formula; space group; case; theory; calculated E_gap [eV]
Mg4GaSn5; P4/mmm; +3% strain applied along the [110] axis; DFT (r2SCAN); 0.00